orthorhombic indium vanadate (Cmmm) by MACE-MPA-0 (machine-learned potential) -> cell volume 140.8 Å³, number of formula units Z 2, volume per atom 11.74 Å³
Y2TiNiCu2Al3 (Amm2) by SevenNet-l3i5 (machine-learned potential) -> unit cell volume (18 atoms) 313.5 Å³
GdH3 (P63/mmc) by DFT-PBEsol -> conventional cell volume 77.18 Å³, number of formula units Z 2
cubic Zn2HfO4 (Fd-3m) by MACE-MPA-0 (machine-learned potential) -> volume of the conventional unit cell 675.4 Å³, number of atoms in the cell 56
monoclinic Zr2PbGeS6Se2 (Cm) by rVV10 -> volume of the conventional unit cell 584.2 Å³, number of formula units Z 2, volume per atom 24.34 Å³
monoclinic RbK3N4F2 (Cm) by DFT-HSE06 -> unit-cell volume 394.3 Å³, number of formula units Z 2
B2 FeCo (Pm-3m) by EAM (force field) -> cell volume V (2 atoms) 22.75 Å³
monoclinic NbTi3Si2Ge2 (Pm) by PET-MAD-S 1.6 (machine-learned potential) -> unit-cell volume (8 atoms) 125.7 Å³, volume per atom 15.72 Å³
zirconium nickel tin half-Heusler by revPBE+D3 -> volume of the conventional unit cell (Z = 4) 222.5 Å³
trigonal InAl2N3 (P3m1) by DFT-PBE -> unit cell volume (Z = 1) 74.11 Å³
hexagonal Rb3CO3F (P6_3/m) by DFT-PBEsol -> cell volume (Z = 2) 295.0 Å³, volume per atom 18.44 Å³
tetragonal HoThAl4 (I-4m2) by DFT-r2SCAN -> unit cell volume (12 atoms) 275.8 Å³
CuAu-ordered Ga0.5Al0.5N by PBE+D3(BJ) -> unit-cell volume 43.89 Å³, number of atoms in the cell 4, volume per atom 10.97 Å³
ZrMoGe (Pnma) by PET-OMat-S (machine-learned potential) -> conventional cell volume 211.5 Å³, number of atoms in the cell 12
rhombohedral Sr7Nb6O21 (R-3) by DFT-r2SCAN -> volume of the unit cell (hexagonal axes) 1356 Å³, number of formula units Z 3
monoclinic Ga3PNSb (Cm) by DFT-PBEsol -> volume of the unit cell (Z = 4) 463.4 Å³
trigonal Al5N4 (P3m1) by DFT-r2SCAN -> unit cell volume 104.8 Å³, number of formula units Z 1
Ru2SiGe (P21) by DFT-r2SCAN -> unit cell volume 109.3 Å³, number of atoms in the cell 8
cubic TiSi5N8 (F-43m) by GFN1-xTB (tight binding) -> unit cell volume (Z = 4) 508.0 Å³
C20H12Cd3N2O12 (P-1) by r2SCAN+rVV10 -> unit cell volume 472.9 Å³, number of formula units Z 1
2H epsilon-gallium(II) selenide by DFT (LDA) -> cell volume (8 atoms) 189.5 Å³, volume per atom 23.69 Å³
tetragonal Ti2NbCN2 (I4mm) by DFT-PBEsol -> conventional cell volume (12 atoms) 119.2 Å³, volume per atom 9.935 Å³
hexagonal WCoP (P-62m) by DFT-r2SCAN -> unit cell volume (9 atoms) 108.0 Å³
tetragonal Cs2CuFeCl6 (I4/mmm) by r2SCAN+U+rVV10 -> cell volume V (20 atoms) 502.8 Å³, volume per atom 25.14 Å³
ZnGa4P4S (R3m) by DFT-HSE06 -> volume of the unit cell (hexagonal axes) 611.7 Å³, number of atoms in the cell 30
tetragonal LiKSO4 (I-4) by MACE-MPA-0 (machine-learned potential) -> conventional cell volume 232.8 Å³, number of atoms in the cell 14
tetragonal hafnium monosulfide (I4_1md) by DFT-r2SCAN -> volume of the unit cell (Z = 4) 136.9 Å³
V2O4F (Cc) by r2SCAN+U -> unit cell volume (28 atoms) 397.3 Å³
rhombohedral InGa4PAs4 (R3m) by r2SCAN+D4 -> unit cell volume (hexagonal axes) 691.8 Å³, number of formula units Z 3, volume per atom 23.06 Å³
trigonal ordered Cs0.5Rb0.5Cl (P-3m1) by DFT-PBEsol -> unit cell volume (4 atoms) 151.4 Å³
Ba2Mg3Zn4 (Cmce) by DFT-r2SCAN -> volume of the conventional unit cell 927.0 Å³, number of atoms in the cell 36
tetragonal In2PN (P-4m2) by DFT-PBEsol -> volume of the unit cell 81.85 Å³, number of atoms in the cell 4